| compound | space group | method | remark | result |
|---|---|---|---|---|
| triclinic VCr₃SeS₅ | P1 | HISS | not the ground state | magnetic moment per formula unit 11.0 μB |
| tetragonal K₃W₂Si₂N₈ | P-4 | r²SCAN | the magnetic order is undecided | net moment per formula unit 0.99 μB |
| tetragonal Pb₂MnO₄ | P-42₁c | r²SCAN+rVV10 | in its own antiferromagnetic order | total magnetic moment 0.00 μB/formula unit |
| monoclinic Pm₂Bi₄O₉ | C2/m | r²SCAN | 4f moments left out | magnetic moment 0.00 μB per formula unit |
| KGe2N3 | Cmc21 | HSE | - | net magnetic moment 0.00 μB per formula unit |
| rhombohedral Sr₂PI | R-3m | r²SCAN | - | net magnetic moment 0.00 μB per formula unit |
| trigonal CrHfAs₂ | P-3m1 | AM05 | - | total magnetic moment per formula unit 0.00 μB |
| Sr4Ti3O10 | I4/mmm | r²SCAN | - | net moment 0.00 μB per formula unit |